[r2SCAN meta-GGA] Ti2As in Pnma: Im ε_inter at ħω = 3 eV = 13, Im ε_inter at ħω = 5 eV = 11
[r²SCAN with HSE06 band edges] beta-BeO, vacancy on the O sublattice (remark: further charges may be stable): no. of unpaired e⁻ (charge +2) = 0.00, no. of unpaired e⁻ (charge +1) = 1, no. of unpaired e⁻ (charge 0) = 0.00, no. of unpaired e⁻ (charge -2) = 0.00
[r²SCAN+rVV10] Fm-3m YB12(110)/P21/m HfSe3(001): shortest interatomic distance across the interface = 2.10 Å, interface dipole potential step ΔV = -1.44 eV
[r²SCAN+rVV10] C16H13Cl2P in P-1: calculated lowest direct bandgap = 2.18 eV
[r²SCAN+rVV10] C26H39Cl2DyN2O4 in C2: C 2p PDOS per atom integrated over occupied states = 2.9, occupied C 2p band centre relative to the VBM = -5.05 eV, O 2p PDOS per atom integrated over occupied states = 4.3, occupied O 2p band centre relative to the VBM = -4.96 eV, Cl 3p PDOS per atom integrated over occupied states = 5.6, occupied Cl 3p band centre relative to the VBM = -1.53 eV
[HSE06 hybrid DFT] Mg3Zn5S7Se in P3m1: calculated band gap Eg = 2.88 eV
[r2SCAN meta-GGA] AuGaCr4S8 in F-43m: vibrational contribution to the free energy at 50 K = 45 meV/atom, vibrational contribution to the free energy at 100 K = 42 meV/atom, vibrational contribution to the free energy at 200 K = 30 meV/atom, vibrational contribution to the free energy at 298 K = 7 meV/atom, vibrational contribution to the free energy at 600 K = -101 meV/atom, vibrational contribution to the free energy at 1000 K = -304 meV/atom
[r²SCAN+rVV10] La4PTe3 in I4/mmm: electronic density of states N(EF) with SO coupling = 0.50 per eV per atom
[r2SCAN meta-GGA] V7S8 in P-1: average phonon frequency ⟨ω⟩ = 244 cm^-1, TD derived from the average phonon frequency = 469 K, maximum phonon gap width Δω_max = 0 cm^-1, zero-point vibrational energy = 45.5 meV/atom, constant-volume specific heat capacity at 298 K = 0.539 kJ/(kg K)
[r²SCAN+U] CoRuIr2O8 in Cmmm: D(EF) = 0.14 per eV per atom
[r2SCAN meta-GGA] Cm5O4(SeO3)2Br3 in C2/m: highest spin moment in any atom-centred sphere = 6.46 μ_B
[r²SCAN+rVV10] Zr4SnTe5 in C2/m: tin electric field gradient (Vzz) = -1.49 ×10²¹ V/m², Sn quadrupolar asymmetry parameter ηQ = 0.15